First-principles data

r2SCAN gives β-lithium nitridoborate an average electron effective mass of 0.65 m₀.
r2SCAN gives Lu3NbO7 [No. 62] (remark: doubtful) an average electron effective mass of 2.49 m₀.
r²SCAN+U predicts that Ba2CrSnO6 [No. 139] has an average electron effective mass of 3.40 m₀.
HSE12s predicts that Sr2IrH5 [No. 107] has an average electron effective mass of 0.57 m₀.
HSE06 gives MgCd3Zn2O6 [No. 156] an average electron effective mass of 0.25 m₀.
mTASK predicts that Y2CrAlO6 [No. 123] (remark: not the ground state) has an average electron effective mass of 0.59 m₀.
r²SCAN+rVV10 predicts that TlAs4O6I [No. 191] has an average electron effective mass of 0.61 m₀.
r²SCAN+rVV10 gives K3Er2YS6 [No. 12] an average electron effective mass of 0.55 m₀.
PBEsol predicts that Hf2Pt2AlSb [No. 122] has an average electron effective mass of 0.73 m₀.
r²SCAN+rVV10 predicts that NaLiTeCl6 [No. 163] has an average electron effective mass of 6.50 m₀.
r²SCAN+rVV10 gives NiSc6Br10 [No. 2] an average electron effective mass of 1.10 m₀.
r2SCAN predicts that RbKRhF6 [P3m1] has an average electron effective mass of 20.00 m₀.
r²SCAN+rVV10 gives TiZrSnS6 [No. 146] an average electron effective mass of 0.77 m₀.
mBJ predicts that Ag2ZnSiS2Se2 [No. 5] has an average electron effective mass of 0.26 m₀.
HSE06 gives Ga3B2NP4 [R3m] an average electron effective mass of 0.23 m₀.
r²SCAN+rVV10 predicts that Sb3O6TeCl [Cm] has an average electron effective mass of 0.95 m₀.
r²SCAN+U gives VO2 [P4/ncc] an average electron effective mass of 4.20 m₀.
r2SCAN gives Li3MoO3H3 [R3] (remark: doubtful) an average electron effective mass of 4.13 m₀.
LDA predicts that BaCaWO3F4 [No. 9] (remark: doubtful) has an average electron effective mass of 2.10 m₀.
r2SCAN gives Ba2LuCu3O6 [No. 123] an average electron effective mass of 1.00 m₀.
WC predicts that Sr3MgSe2S2 [No. 99] (2 + 2 superlattice) has an average electron effective mass of 0.41 m₀.
r²SCAN+U gives KV2O4(SeO3) [No. 62] an average electron effective mass of 6.60 m₀.
PBEsol gives Mg3Hg2ZnS6 [P3m1] an average electron effective mass of 0.13 m₀.
r2SCAN gives Na2CrVSe4 [No. 10] an average electron effective mass of 0.58 m₀.
HSE06+D3(BJ) gives Hf3TiS5Se3 [No. 8] an average electron effective mass of 0.66 m₀.
r2SCAN predicts that huttonite (thorium orthosilicate) has an average electron effective mass of 7.90 m₀.
LDA gives C20H12F2N4O4 [No. 15] (+1.5% biaxial strain in the (100) plane) (remark: doubtful) an average electron effective mass of 8.89 m₀.
r²SCAN+U predicts that BaCuCrF7 [No. 5] has an average electron effective mass of 25.00 m₀.
r²SCAN+U gives La2MnCrO6 [No. 2] an average electron effective mass of 0.96 m₀.
HSE06 predicts that Li2HgGeS2Se2 [No. 42] (+1% biaxial strain in the (001) plane) has an average electron effective mass of 0.20 m₀.
PBEsol predicts that Na4CdAs2 [No. 166] has an average electron effective mass of 0.14 m₀.
PBEsol predicts that Au3TaSeTe3 [No. 160] has an average electron effective mass of 0.31 m₀.